With r²SCAN, we obtain for Mg2SnGeN4 in Pmn21 a unit cell volume (16 atoms) of 203.8 Å³.
Calculations on Sn4SSe3 in P4/mmm with PET-MAD-S 1.6 (machine-learned potential) yield a cell volume V (8 atoms) of 214.1 Å³.
Calculations on Mn₂FeSi in Fm-3m, #225 with r²SCAN (remark: not the ground state; doubtful) yield a unit cell volume (16 atoms) of 193.1 Å³.
With r²SCAN, we obtain for KRb₂Ag₃O₆ in P2/m, #10 a cell volume of 201.8 Å³, a number of formula units Z of 1 and a volume per atom of 16.81 Å³.
With LDA, we obtain for ZrSnS₂Se₂ in C2/m, #12 a cell volume of 274.5 Å³ and a number of atoms in the cell of 12.
Calculations on RuSnSe in P2₁/c, #14 with r²SCAN yield a volume of the unit cell (Z = 4) of 244.0 Å³.
With r²SCAN, we obtain for Ti2TcOs in Fm-3m a unit cell volume of 234.7 Å³ and a number of atoms in the cell of 16.
With r²SCAN+rVV10, we obtain for rocksalt barium oxide a cell volume (8 atoms) of 168.0 Å³ and a volume per atom of 21.00 Å³.
With LDA, we obtain for Al₂CS in P-4m2, #115 a volume of the unit cell (Z = 1) of 59.87 Å³.
Calculations on Na₄Be₄AsP₃ in Imm2, #44 with PBEsol yield a unit cell volume of 414.8 Å³ and a number of atoms in the cell of 24.
Calculations on ordered BeTe₀.₈Se₀.₂ in I-4m2, #119 with r²SCAN+rVV10 yield a unit cell volume of 425.6 Å³ and a number of atoms in the cell of 20.
Calculations on cubic lanthanum titanium trioxide in Pm-3m, #221 with PBEsol yield a conventional cell volume (5 atoms) of 59.68 Å³.